Compound; Symmetry; Functional; Result
orthorhombic InAl₅P₆; C222; DFT-PBEsol; "unit cell volume 508.5 Å³; number of atoms in the cell 24"
tetragonal Y₃ZnGa₂; I4/mmm; SevenNet-0 (machine-learned potential); "unit cell volume 554.3 Å³; number of formula units Z 4"
tetragonal CsRbPdH₄; I-4m2; DFT-PBEsol; "unit cell volume 312.4 Å³; number of formula units Z 2; volume per atom 22.31 Å³"
orthorhombic UAg₂; Cmcm; SevenNet-0 (machine-learned potential); "unit cell volume 273.8 Å³; number of formula units Z 4"
trigonal SrCa₂Mg₆Sb₆; P-31m; DFT-r2SCAN; cell volume (Z = 1) 437.7 Å³
orthorhombic Ca₂GaGe; Amm2; rev-vdW-DF2; "cell volume 206.3 Å³; number of atoms in the cell 8"
orthorhombic Ca₅ScMg₆; Immm; DFT-r2SCAN; "unit-cell volume (24 atoms) 715.0 Å³; volume per atom 29.79 Å³"
ZnCo2Cl6; C2/c; r2SCAN+U+rVV10; "unit cell volume 881.6 Å³; number of atoms in the cell 36"
beta-tin Si; -; PET-OMat-S (machine-learned potential); "cell volume 61.22 Å³; number of atoms in the cell 4"
MgZrRu4; F-43m; DFT-PBEsol; unit cell volume (Z = 4) 377.7 Å³
NbN; Fm-3m; MACE-MPA-0 (machine-learned potential); unit cell volume (Z = 4) 88.15 Å³
cubic V₂Ni; Fm-3m; PET-OMat-S (machine-learned potential); "unit-cell volume 174.2 Å³; number of atoms in the cell 12; volume per atom 14.51 Å³"